First-principles data

Calculations on Sr(N3)2 (space group C2/m) with DFT-r2SCAN yield a volume of 14.6 Å³ per atom.
With DFT (LDA), we obtain for SrPd2Si2 (space group I4/mmm) a volume of 17.6 Å³ per atom.